Computed values

When MgGe(SO4)3 (R3c, no. 161) is calculated with r2SCAN + SOC, the magnitude of the valence-band spin splitting is 0.00 meV and the conduction-band spin splitting is 0.00 meV.
When CdC6O4Cl2·3H2O (C2/c, no. 15) is calculated with r2SCAN + SOC, the magnitude of the valence-band spin splitting is 0.00 meV, the spin-splitting parameter α of the valence band is 0.00 eV Å, the conduction-band spin splitting is 0.00 meV and the linear spin-splitting coefficient of the conduction band is 0.00 eV Å.
When monoclinic Li2ZrO3 (C2/c) is calculated with r2SCAN + SOC, the magnitude of the valence-band spin splitting is 0.00 meV, the spin-splitting parameter α of the valence band is 0.00 eV Å, the conduction-band spin splitting is 0.00 meV and the linear spin-splitting coefficient of the conduction band is 0.00 eV Å.
We ran r2SCAN + SOC on YInSeS (P-6m2, no. 187) and found that its magnitude of the valence-band spin splitting is 0.00 meV and its conduction-band spin splitting is 76 meV.
When AgSbSCl2 (Cmcm, no. 63) is calculated with r2SCAN + SOC, the magnitude of the valence-band spin splitting is 0.00 meV, the spin-splitting parameter α of the valence band is 0.00 eV Å, the conduction-band spin splitting is 0.00 meV and the linear spin-splitting coefficient of the conduction band is 0.00 eV Å.
We ran r2SCAN + SOC on hexagonal rubidium hexafluorogermanate (P63mc, no. 186) and found that its magnitude of the valence-band spin splitting is 0.00 meV and its conduction-band spin splitting is 0.00 meV.
We ran r2SCAN + SOC on C10H28Cl4P4Si (P-1, no. 2) and found that its magnitude of the valence-band spin splitting is 0.00 meV, its spin-splitting parameter α of the valence band is 0.00 eV Å, its conduction-band spin splitting is 0.00 meV and its linear spin-splitting coefficient of the conduction band is 0.00 eV Å.
We ran r2SCAN + SOC on SnTa(PO4)3 (R3c) and found that its magnitude of the valence-band spin splitting is 0.00 meV, its conduction-band spin splitting is 0.00 meV and its linear spin-splitting coefficient of the conduction band is 0.07 eV Å.